1. MgRhIr2O8 (space group Immm): DFT (r2SCAN) unit-cell volume 508.3 Å³, number of atoms in the cell 48, volume per atom 10.59 Å³